{"compound": "WIrTiAl", "space_group": "F-43m", "method": "MACE-MPA-0 (machine-learned potential)", "volume of the conventional unit cell (16 atoms) [Å³]": 241.3, "volume per atom [Å³]": 15.08}
{"compound": "Co₄NiRh", "space_group": "P1̄", "method": "r2SCAN meta-GGA", "volume of the conventional unit cell [Å³]": 136.6, "number of atoms in the cell": 12, "volume per atom [Å³]": 11.38}
{"compound": "GeS₂Sn", "space_group": "Pma2", "method": "rev-vdW-DF2", "unit cell volume [Å³]": 189.1, "number of formula units Z": 2}
{"compound": "HfS₄Sr₂", "space_group": "I4/mmm", "method": "HSE06 hybrid DFT", "unit cell volume (Z = 2) [Å³]": 359.6}